DFT results

## Y4Pd3 [R-3m]
r2SCAN results
states at the Fermi level per eV per atom of its element (Y 4d): 0.79
states at the Fermi level per eV per atom of its element (Pd 4d): 0.17